Ga3Al7 (C2/m)
functional: DFT-r2SCAN
elastic stiffness C44: 28.1 GPa
elastic stiffness C55: 19.9 GPa
elastic stiffness C66: 26.1 GPa
elastic stiffness C15: 6.2 GPa
elastic stiffness C25: -0.1 GPa
elastic stiffness C35: 2.8 GPa

GaIn₆ (C2/m)
functional: DFT-r2SCAN
remark: elastically unstable
elastic stiffness C46: 5.7 GPa

AsLaO₂Ti (Cmcm)
functional: DFT-r2SCAN
elastic stiffness C44: 65.8 GPa
elastic stiffness C55: 91.4 GPa
elastic stiffness C66: 77.4 GPa

BNb₄Se₅ (C2/m)
functional: DFT-r2SCAN
elastic stiffness C46: -7.7 GPa

monoclinic NbTe₂
functional: r2SCAN+rVV10
elastic stiffness C46: 16.2 GPa

Nb₂Ta₅Ti (I4/mmm)
functional: DFT-r2SCAN
elastic stiffness C11: 245 GPa
elastic stiffness C12: 153 GPa
elastic stiffness C13: 153 GPa
elastic stiffness C33: 246 GPa
elastic stiffness C44: 59.8 GPa
elastic stiffness C66: 62.9 GPa

CoIr5 (C2/m)
functional: DFT-r2SCAN
elastic stiffness C11: 544 GPa
elastic stiffness C12: 211 GPa
elastic stiffness C13: 219 GPa
elastic stiffness C22: 677 GPa
elastic stiffness C23: 150 GPa
elastic stiffness C33: 644 GPa

GaIr₂Mg₂ (Immm)
functional: DFT-r2SCAN
elastic stiffness C11: 226 GPa
elastic stiffness C12: 152 GPa
elastic stiffness C13: 71.3 GPa
elastic stiffness C22: 297 GPa
elastic stiffness C23: 76.1 GPa
elastic stiffness C33: 138 GPa

LiH2F3 (Pnma)
functional: r2SCAN+rVV10
elastic stiffness C11: 90.5 GPa
elastic stiffness C12: 16.5 GPa
elastic stiffness C13: 14.7 GPa
elastic stiffness C22: 64.6 GPa
elastic stiffness C23: 18.4 GPa
elastic stiffness C33: 79.3 GPa

Na₃O₃Sb (I-43m)
functional: DFT-r2SCAN
elastic stiffness C11: 90.6 GPa
elastic stiffness C12: 23.2 GPa
elastic stiffness C44: 32.2 GPa

HfMnP (Pnma)
functional: DFT-r2SCAN
elastic stiffness C44: 133 GPa
elastic stiffness C55: 113 GPa
elastic stiffness C66: 167 GPa

Sr2Ir2Cu (Immm)
functional: DFT-r2SCAN
elastic stiffness C44: 25.7 GPa
elastic stiffness C55: 27.2 GPa
elastic stiffness C66: 42.5 GPa